We ran r2SCAN meta-GGA on Ru2AsTe [Pmm2, no. 25] and found that its cell volume (4 atoms) is 72.43 Å³.
We ran r2SCAN meta-GGA on Sc3Co7B2 [P6_3/mmc, no. 194] and found that its unit cell volume is 286.8 Å³, its number of atoms in the cell is 24 and its volume per atom is 11.95 Å³.
When Cu2CdGeSSe3 [Cm, no. 8] is calculated with r2SCAN meta-GGA, the cell volume V is 355.8 Å³ and the number of atoms in the cell is 16.
When TlPF6 (thallium(I) hexafluorophosphate) [R-3m, no. 166] is calculated with PET-OMat-S (machine-learned potential), the volume of the unit cell (hexagonal axes, 24 atoms) is 382.9 Å³.
We ran GFN1-xTB (tight binding) on Sn2Ge5Si5 [Pm, no. 6] and found that its unit-cell volume (12 atoms) is 294.1 Å³.
We ran GGA-PBE on In2O3 [Pbcn] and found that its unit cell volume (20 atoms) is 256.6 Å³ and its volume per atom is 12.83 Å³.
When MnFe6As [I4/mmm, no. 139] is calculated with r2SCAN meta-GGA, the unit-cell volume (16 atoms) is 194.4 Å³ and the volume per atom is 12.15 Å³.
When K3Cu3Th2S7 [Cmcm, no. 63] is calculated with r2SCANh, the unit cell volume (60 atoms) is 1421 Å³ and the volume per atom is 23.69 Å³.
When LaNbO4 (lanthanum orthoniobate) [I4_1/amd, no. 141] is calculated with r2SCAN meta-GGA, the conventional cell volume (24 atoms) is 396.2 Å³.
We ran r2SCAN meta-GGA on YCuS2 [R-3m, no. 166] and found that its unit cell volume (hexagonal axes, 12 atoms) is 304.9 Å³.
We ran r2SCAN meta-GGA on Th2CF2 [P-3m1, no. 164] and found that its volume of the conventional unit cell (Z = 1) is 85.60 Å³ and its volume per atom is 17.12 Å³.
We ran GGA-PBEsol on Ca3Au2Hg2Sb4 [P-3m1, no. 164] and found that its cell volume is 287.4 Å³ and its number of formula units Z is 1.
When BaYLiAg [I4/mmm, no. 139] is calculated with GGA-PBEsol, the unit cell volume (Z = 4) is 450.1 Å³.
We ran SG4 on Zr2InS4 [P2/m, no. 10] and found that its unit cell volume is 169.0 Å³ and its number of formula units Z is 1.
We ran r2SCAN+rVV10 on CuScS2 [P3m1, no. 156] and found that its unit cell volume (4 atoms) is 71.60 Å³.
We ran GGA-PBEsol on NaSbSe2 [R-3m] and found that its unit cell volume (hexagonal axes, 12 atoms) is 304.1 Å³.